Calculated properties

Calculations on C15H12ClN3O4 (space group Cc) with r2SCAN with spin–orbit coupling yield a spin splitting of the valence band of 0.00 meV and a SOC-induced conduction-band spin splitting of 0.00 meV.

Calculations on Bi1 Cd1 H1 K2 (space group #11) with r2SCAN with spin–orbit coupling yield a spin splitting of the valence band of 0.00 meV, a valence-band spin-splitting constant of 0.00 eV Å, a SOC-induced conduction-band spin splitting of 0.00 meV and a coefficient α of the linear-in-k spin splitting in the conduction band of 0.00 eV Å.

Calculations on Br4 I1 Na5 (space group #139) with r2SCAN with spin–orbit coupling yield a spin splitting of the valence band of 0.00 meV, a valence-band spin-splitting constant of 0.00 eV Å, a SOC-induced conduction-band spin splitting of 0.00 meV and a coefficient α of the linear-in-k spin splitting in the conduction band of 0.00 eV Å.

With r2SCAN with spin–orbit coupling, we obtain for PtGeTe (space group P213) a spin splitting of the valence band of 28 meV and a SOC-induced conduction-band spin splitting of 60 meV.

Calculations on AgAlSe2 (space group P3m1) with r2SCAN with spin–orbit coupling yield a spin splitting of the valence band of 10 meV and a SOC-induced conduction-band spin splitting of 0.00 meV.

Calculations on C2 Cs2 O6 Pt1 (space group #12) with r2SCAN with spin–orbit coupling yield a spin splitting of the valence band of 0.00 meV, a valence-band spin-splitting constant of 0.00 eV Å, a SOC-induced conduction-band spin splitting of 0.00 meV and a coefficient α of the linear-in-k spin splitting in the conduction band of 0.00 eV Å.

Calculations on Li5V2N5 (space group C2/m) with r2SCAN with spin–orbit coupling yield a spin splitting of the valence band of 0.00 meV, a valence-band spin-splitting constant of 0.00 eV Å, a SOC-induced conduction-band spin splitting of 0.00 meV and a coefficient α of the linear-in-k spin splitting in the conduction band of 0.00 eV Å.

With r2SCAN with spin–orbit coupling, we obtain for Bi2 Ca3 Te6 (space group #166) a spin splitting of the valence band of 0.00 meV, a valence-band spin-splitting constant of 0.00 eV Å, a SOC-induced conduction-band spin splitting of 0.00 meV and a coefficient α of the linear-in-k spin splitting in the conduction band of 0.00 eV Å.